Formula, Symmetry, Functional, Remark, Result
Lu5ScIn2O, "I4mm, tetragonal", DFT (PBEsol), -, volume of the unit cell (Z = 2) 392.4 Å³; volume per atom 21.80 Å³
BaMgSn2O6, "R3, rhombohedral", DFT (PBEsol), -, "volume of the unit cell (hexagonal axes, Z = 3) 397.2 Å³; volume per atom 13.24 Å³"
germanium(IV) oxide, "P63/mmc, hexagonal", CHGNet 0.3.0+D3(BJ) (machine-learned potential), -, volume of the conventional unit cell (12 atoms) 251.9 Å³; volume per atom 20.99 Å³
Mg7CdTa16O48, "Fmmm, orthorhombic", HSE06 hybrid DFT, -, unit-cell volume 3318 Å³; number of formula units Z 4
ilmenite (iron titanium trioxide), -, r2SCAN meta-GGA, -, "unit-cell volume (hexagonal axes, Z = 6) 308.4 Å³; volume per atom 10.28 Å³"
Li5H4F, "C2/m, monoclinic", HSE06 hybrid DFT, -, unit-cell volume (20 atoms) 160.3 Å³; volume per atom 8.017 Å³
KAgCl2, P-3m1, PBE+D4, -, unit cell volume (Z = 1) 102.0 Å³
MgTe2O5, Pbcn, r2SCAN meta-GGA, -, unit cell volume (Z = 4) 466.9 Å³
Ba3SSe2, "Immm, orthorhombic", DFT-LDA, -, cell volume V (12 atoms) 399.1 Å³
SrCoAl2, "Cmcm, orthorhombic", r2SCAN meta-GGA, -, volume of the unit cell 334.6 Å³; number of formula units Z 4; volume per atom 20.91 Å³
NbSiSb, "P4/nmm, tetragonal", r2SCAN+SOC, -, volume of the conventional unit cell (Z = 2) 109.8 Å³
tin(IV) hydride, "C2/c, monoclinic", HSE06+D3, doubtful: two programs disagree under rVV10, volume of the unit cell (Z = 4) 331.6 Å³
UTa5Si3, "Fmmm, orthorhombic", DFT (PBE), -, unit-cell volume (Z = 8) 1228 Å³
ordered Sn0.25Ge0.75, "R3m, rhombohedral", PET-OMat-S (machine-learned potential), -, "cell volume (hexagonal axes, 12 atoms) 325.0 Å³"
Y3OsO7, C2221, r2SCAN meta-GGA, -, cell volume V 571.1 Å³; number of formula units Z 4
SrCuYSe3, "P21/m, monoclinic", r2SCAN+D3(BJ), -, conventional cell volume (Z = 2) 299.1 Å³
NbNi2Si2, "I4/mmm, tetragonal", r2SCAN meta-GGA, -, conventional cell volume 127.6 Å³; number of atoms in the cell 10
güggenite (MgCu2O3), -, r2SCAN meta-GGA, -, volume of the conventional unit cell 119.5 Å³; number of atoms in the cell 12; volume per atom 9.960 Å³
Rb2AlH4F, "P4/mmm, tetragonal", r2SCAN meta-GGA, -, conventional cell volume 141.6 Å³; number of formula units Z 1; volume per atom 17.70 Å³
Ga2Al2N3P, "P3m1, trigonal", r2SCAN+SOC, -, conventional cell volume 102.1 Å³; number of formula units Z 1
CsGa5Te8, I-4m2, r2SCAN+rVV10, -, conventional cell volume (Z = 2) 927.1 Å³
Ag5Cu2Au, "Amm2, orthorhombic", EAM (force field), doubtful: it relaxed to a cell whose proportions differ from the given one's by over 8%, cell volume V 510.4 Å³; number of atoms in the cell 32
Sc4TiO4Se4, "C2/m, monoclinic", r2SCAN meta-GGA, -, unit cell volume 429.7 Å³; number of formula units Z 2
LaAuIn3, Fmm2, PET-OMAD-S (machine-learned potential), -, unit cell volume 499.7 Å³; number of atoms in the cell 20